DFT results

PET-MAD-S 1.6+D3(BJ) (machine-learned potential) predicts that Y2Ti2O5S2 [I4/mmm] has a cell volume V (Z = 2) of 322.2 Å³. GGA-PBEsol predicts that rhombohedral Sr4Pd2Au [R-3m] has a cell volume V (hexagonal axes) of 609.8 Å³ and a number of formula units Z of 3. revTPSS gives tetragonal Ca2MgPt4Ge3 [P-4m2] a cell volume V (10 atoms) of 186.7 Å³. mBEEF gives CdPbCl6 [R-3] a cell volume V (hexagonal axes, 24 atoms) of 654.5 Å³. GGA-PBEsol gives monoclinic CuSnCl3 [Pm] a cell volume V of 132.8 Å³ and a number of atoms in the cell of 5. PET-MAD-S 1.6 (machine-learned potential) predicts that tetragonal Pb2SSe [P4/mmm] has a cell volume V of 112.7 Å³ and a number of atoms in the cell of 4. r²SCAN gives B1 VC a cell volume V (Z = 4) of 71.17 Å³. r²SCAN+rVV10 predicts that orthorhombic Zr2Ge2SiTe [Cmcm] has a cell volume V of 483.1 Å³, a number of formula units Z of 4 and a volume per atom of 20.13 Å³.